Q: What does PET-MAD-S 1.6 (machine-learned potential) give for MgPb₃TeS₂Se (P1)?
A: The unit cell volume (Z = 2) is 443.3 Å³.

Q: What does DFT (r2SCAN) give for natrotantite (Na₂Ta₄O₁₁)?
A: The volume of the conventional unit cell (hexagonal axes) is 1226 Å³ and the number of atoms in the cell is 102.

Task: estimate the DFT-PBE result for Zr₂SnTiO₈ (I4̄2m).
Answer: volume of the conventional unit cell (24 atoms) 272.4 Å³

Task: estimate the DFT (r2SCAN) result for CuAg₅Sn₂ (Pm).
Answer: unit cell volume 144.7 Å³, number of atoms in the cell 8 and volume per atom 18.09 Å³